DFT results

Crystal & Space group & Functional & Result \\
\hline
CaHf$_3$Zr$_2$N$_6$ & C2/m, #12 & r²SCAN & unit cell volume 291.1 Å³; number of atoms in the cell 24 \\
Li$_4$BeN$_2$ & Immm, #71 & r²SCAN & unit cell volume 160.7 Å³; number of formula units Z 2; volume per atom 11.48 Å³ \\
Na2In2GeS6 & Cc & PET-MAD-S 1.6 (machine-learned potential) & unit cell volume 1128 Å³; number of formula units Z 4; volume per atom 25.64 Å³ \\
ordered Sn$_{0.25}$Ge$_{0.125}$Si$_{0.625}$ & Pm, #6 & GGA-PBE & unit cell volume (8 atoms) 194.3 Å³; volume per atom 24.29 Å³ \\
InAl$_3$TeSe$_3$ & Cm, #8 & HSE06+D3(BJ) & unit cell volume 420.1 Å³; number of atoms in the cell 16 \\
InSn$_7$ & I-42m, #121 & HSE & unit cell volume (Z = 2) 435.8 Å³; volume per atom 27.24 Å³ \\
Li$_3$ZnSc$_8$Ni$_4$ & I4/mmm, #139 & PET-OMat-S (machine-learned potential) & unit cell volume (32 atoms) 582.2 Å³ \\
ZnIn$_2$SnP$_4$ & I-42m, #121 & r²SCAN & unit cell volume (Z = 2) 386.6 Å³ \\
Sn3Si5 & R3m & r²SCAN & unit cell volume (hexagonal axes) 609.1 Å³; number of atoms in the cell 24; volume per atom 25.38 Å³ \\
Ti2AlN & P63/mmc & r²SCAN+rVV10 & unit cell volume 103.8 Å³; number of formula units Z 2 \\
Cs$_2$Te·3H$_2$O & P3m1, #156 & r²SCAN & unit cell volume 230.3 Å³; number of atoms in the cell 12 \\
CaTiF6 & Fm-3m & PET-MAD-S 1.6 (machine-learned potential) & unit cell volume 559.2 Å³; number of atoms in the cell 32 \\
Ni$_2$CuIn & P4/mmm, #123 & HSE & unit cell volume 52.28 Å³; number of atoms in the cell 4 \\
Cu$_5$In & Cmmm, #65 & PET-OMAD-S (machine-learned potential) & unit cell volume (12 atoms) 154.5 Å³ \\
HgZnSi$_2$O$_6$ & P3m1, #156 & GGA-PBEsol & unit cell volume (10 atoms) 105.2 Å³ \\
Pb$_2$FeOsO$_6$ & I4/m, #87 & r²SCAN+U & unit cell volume 248.8 Å³; number of atoms in the cell 20; volume per atom 12.44 Å³ \\
Mg2GeSiN4 & Pc & GGA-PBE & unit cell volume (16 atoms) 182.9 Å³ \\
La$_4$Te$_3$ & R-3m, #166 & GGA-PBEsol & unit cell volume (hexagonal axes) 724.0 Å³; number of formula units Z 3; volume per atom 34.48 Å³ \\
Ba2HgP2 & Cmc21 & r²SCAN & unit cell volume (20 atoms) 621.6 Å³ \\
MgCdS$_2$ & R3m, #160 & GGA-PBEsol & unit cell volume (hexagonal axes) 283.7 Å³; number of formula units Z 3; volume per atom 23.64 Å³ \\
2H-molybdenum ditelluride & P6$_3$/mmc, #194 & r²SCAN+rVV10 & unit cell volume (Z = 2) 154.1 Å³ \\
TiNb2 & I4/mmm & AM05 & unit cell volume (6 atoms) 103.5 Å³ \\
ScGaMgO$_4$ & R3m, #160 & GGA-PBE & unit cell volume (hexagonal axes) 243.7 Å³; number of formula units Z 3 \\
SrCo2Ge2 & I4/mmm & LAK & unit cell volume (Z = 2) 180.4 Å³ \\
Sc$_4$P$_2$SeS & C2/c, #15 & PET-OMAD-S (machine-learned potential) & unit cell volume 582.9 Å³; number of formula units Z 4; volume per atom 18.22 Å³ \\
rhombohedral gallium fluoride & - & PET-MAD-S 1.6+D3(BJ) (machine-learned potential) & unit cell volume (hexagonal axes, 24 atoms) 269.7 Å³ \\
L12 PtCo$_3$ & - & DFT-LDA & unit cell volume 45.56 Å³; number of formula units Z 1; volume per atom 11.39 Å³ \\
ordered Ge$_{0.5}$Si$_{0.5}$C & P-6m2, #187 & r²SCAN+D3(BJ) & unit cell volume 59.91 Å³; number of atoms in the cell 4 \\
CaMg$_{14}$Ti & Pm, #6 & r²SCAN & unit cell volume (16 atoms) 372.6 Å³; volume per atom 23.29 Å³ \\
brookite (titanium dioxide) & - & PET-MAD-S 1.6 (machine-learned potential) & unit cell volume (24 atoms) 257.4 Å³ \\
Co$_3$Ga$_2$B$_2$ & Cmmm, #65 & MACE-MPA-0 (machine-learned potential) & unit cell volume 138.7 Å³; number of atoms in the cell 14 \\
kesterite copper zinc silicon sulfide & I-4, #82 & r²SCAN & unit cell volume 286.7 Å³; number of formula units Z 2 \\